DFT results

formula; symmetry; method; result
tetragonal Sr2Au2GeSi; P4mm; DFT-r2SCAN; "unit cell volume 147.9 Å³; number of formula units Z 1"
tetragonal Sr2Eu2Sb2O; I4/mmm; r2SCAN+rVV10; "unit cell volume 407.5 Å³; number of formula units Z 2"
SnO2; P42/nmc; r2SCAN+SOC; "unit cell volume 68.38 Å³; number of formula units Z 2; volume per atom 11.40 Å³"
orthorhombic NbMoSe2I2; Imm2; r2SCAN+rVV10; "unit cell volume 611.8 Å³; number of formula units Z 4"
rhombohedral MgScSi2Te6; R3; r2SCAN+rVV10; unit cell volume (hexagonal axes, 30 atoms) 886.8 Å³
monoclinic Mg2Ge2AsP3; C2; DFT-r2SCAN; "unit cell volume 362.6 Å³; number of atoms in the cell 16"
Rh2Al3In3; Pmc21; optPBE-vdW; unit cell volume (16 atoms) 306.7 Å³
orthorhombic Sn2C3; Imma; r2SCAN+D3(BJ)-ATM; "unit cell volume 390.8 Å³; number of atoms in the cell 20; volume per atom 19.54 Å³"
trigonal Be2BiI; P3m1; DFT (LDA); "unit cell volume (4 atoms) 100.1 Å³; volume per atom 25.02 Å³"
hexagonal Ti3C2Al; P6_3/mmc; PET-OMat-S (machine-learned potential); "unit cell volume 153.3 Å³; number of atoms in the cell 12"
orthorhombic CaCO3; Pnma; PET-OMat-S (machine-learned potential); unit cell volume (Z = 4) 258.1 Å³
rhombohedral Hg2AsI; R3m; vdW-DF-C09; unit cell volume (hexagonal axes, Z = 3) 370.1 Å³
AgHgSe; C2/m; DFT-r2SCAN; unit cell volume (Z = 4) 310.2 Å³
tetragonal YTaO4; P-4m2; SevenNet-0 (machine-learned potential); "unit cell volume (6 atoms) 69.64 Å³; volume per atom 11.61 Å³"
rhombohedral MgFe2PdO6; R3; DFT-r2SCAN; "unit cell volume (hexagonal axes) 307.5 Å³; number of formula units Z 3; volume per atom 10.25 Å³"
tetragonal CrAu2Pd; P4/mmm; SevenNet-0 (machine-learned potential); unit cell volume (Z = 1) 66.33 Å³